Calculated properties

| Compound | Symmetry | Theory | Plasma energy [eV] | Root-mean-square Fermi velocity [×10⁵ m/s] | ρ_0 × λ [×10⁻¹⁶ Ω m²] | ω_p,min [eV] | Maximum plasma frequency [eV] | Resistivity scaling figure of merit ρλ for the best axis [×10⁻¹⁶ Ω m²] |
|---|---|---|---|---|---|---|---|---|
| LaGeF | Cmcm | DFT (r2SCAN) | 1.87 | 3.55 | 56.0 | 0.54 | 2.43 | 37.6 |